compound; symmetry; functional; remark; total magnetic moment per formula unit [μB]
intermetallic RhIn2; P4/mmm, No. 123; r2SCAN meta-GGA; -; 0.00
FeBiO; R-3m; GAM; another spin order may be lower; 4.06
Co3Ge (cobalt germanide); Immm, No. 71; r2SCAN meta-GGA; -; 5.0
Li4ScTaN4 (lithium scandium tantalum nitride); P2/m, No. 10; r2SCAN meta-GGA; -; 0.00
Rb2PtTe2 (rubidium platinum telluride); Immm, No. 71; HSEsol; -; 0.00
intermetallic Mn3NiZn4; Cmmm, No. 65; DFT-LDA; another spin order may be lower; 8.34
intermetallic HfIrCoIn; F-43m, No. 216; DFT-LDA; other calculations of this phase find no net moment; 0.88
KNaLa2TiVO8; P4mm, No. 99; r2SCAN meta-GGA; -; 0.00
RaMnF5 (radium manganese fluoride); P212121, No. 19; r2SCAN+U; -; 4.00
Ni2Cr3O8 (nickel chromium oxide); Cmc21, No. 36; PBE+U; another spin order may be lower; 2.00
Ag2CuTe2S6; C2/m; r2SCAN meta-GGA; -; 0.00
intermetallic FeCoNi5; Imm2, No. 44; DFT (PBEsol); another spin order may be lower; 7.24
Zr(SeO3)2; P21, No. 4; r2SCAN+rVV10; -; 0.00
MoPt3S8 (molybdenum platinum sulfide); C2/m, No. 12; HSE06 hybrid DFT; not the ground state; 2.02
intermetallic CoPt3; P4/mmm, No. 123; r2SCAN meta-GGA; -; 3.18
NaCaBiSnTe4; Pmmm, No. 47; r2SCAN+rVV10; -; 0.00
NaFePO4; P21/c; r2SCAN+U; -; 0.00
RuNi3Cu4; P-4m2; DFT-LDA; -; 0.00
Li2AgGeO4; P4/nmm; r2SCAN meta-GGA; -; 0.00
intermetallic VFePt2; Pmmn, No. 59; DFT (PBEsol); doubtful; 1.87
ZrVNi2Si4 (zirconium vanadium nickel silicide); P4mm, No. 99; DFT (PBEsol); -; 0.29
BiB3O6; P3c1, No. 158; r2SCAN meta-GGA; -; 0.00
RbCoInF6 (rubidium cobalt indium fluoride); C2/c, No. 15; r2SCAN+U; -; 0.00
In6Ga4Te25 (indium gallium telluride); I-4, No. 82; r2SCAN+rVV10; -; 0.00